formula & space group & case & theory & remark & mean Fermi speed [10⁵ m/s] \\
\hline
orthorhombic Ba$_{2}$ZnAl & Imm2 & - & HSE12s+SOC & - & 3.939 \\
tetragonal InSb & P4/nmm & - & rVV10 & doubtful & 5.699 \\
V2MoRu & Fm-3m & on the lattice of Nb2MoRu & WC & doubtful & 2.278 \\
rhombohedral Sr$_{2}$PtHg & R3m & - & HSE06 & doubtful & 5.686 \\